Calculated properties

Within r²SCAN+rVV10, a Cu3Au(111) [Pm-3m]/MoSe2(0001) [P6_3/mmc] junction is found to have a shortest film–substrate distance of 2.66 Å and an interface dipole (ID) of 0.69 eV.